We ran revPBE on Ba4Ru3O10 (space group Cmce) and found that its cell volume (Z = 4) is 1051 Å³.

When sulvanite-type Cu3TaS4 (space group P-43m) is calculated with PBEsol, the unit cell volume (8 atoms) is 160.7 Å³.

When Zn4Cd3O7 (space group R3m) is calculated with HSEsol+SOC, the unit cell volume (hexagonal axes) is 556.1 Å³ and the number of formula units Z is 3.

We ran r2SCAN+SOC on Al4Ti2Ta (space group I4/mmm) and found that its unit cell volume is 226.4 Å³ and its number of atoms in the cell is 14.

When GaZr3Hf3Sb2 (space group P-62m) is calculated with PBEsol, the conventional cell volume (9 atoms) is 188.4 Å³.

We ran PBE0 on ZnIn2Te4 (space group I-4) and found that its unit cell volume (14 atoms) is 480.6 Å³.

We ran r2SCANh on CaY2HfSe6 (space group C2/m) and found that its unit cell volume (Z = 2) is 572.0 Å³.

When FeB2O4 (space group P-1) is calculated with r2SCAN+U, the unit-cell volume is 113.5 Å³ and the number of formula units Z is 2.

When ZnPt2Ge2 (space group P-3m1) is calculated with PET-MAD-S 1.6 (machine-learned potential) (remark: doubtful: it relaxed to a cell whose proportions differ from the given one's by over 8%), the cell volume V (Z = 1) is 84.70 Å³.

We ran PBE on Li2O (lithium oxide) (space group Pn-3m) and found that its unit cell volume is 72.66 Å³, its number of formula units Z is 2 and its volume per atom is 12.11 Å³.

We ran vdW-DF2 on ZrIr2In (space group P4/mmm) and found that its unit cell volume (4 atoms) is 75.51 Å³.

When InBPAs (space group Pmm2) is calculated with PBE, the unit cell volume is 77.59 Å³ and the number of formula units Z is 1.

When Ga2PdRh3 (space group P2/m) is calculated with optPBE-vdW, the cell volume V is 86.46 Å³ and the number of atoms in the cell is 6.

We ran PBE on SiO2 (space group P6522) and found that its cell volume is 330.5 Å³ and its number of atoms in the cell is 18.

We ran HSE06 on Nb2GaC (niobium gallium carbide) (space group R3m) and found that its conventional cell volume (hexagonal axes) is 171.0 Å³ and its number of atoms in the cell is 12.

When Au6AgBi5In4 (space group Fmmm) is calculated with HSE06, the unit cell volume is 1495 Å³, the number of atoms in the cell is 64 and the volume per atom is 23.36 Å³.